LiIr (R3m) by DFT (PBEsol) => ρ(300 K) with SOC for 8 nm × 8 nm wire 15.7 uOhm cm
CsCl-type IrAl by DFT (PBEsol) => ρ(300 K) with SOC for 8 nm × 8 nm wire 40.0 uOhm cm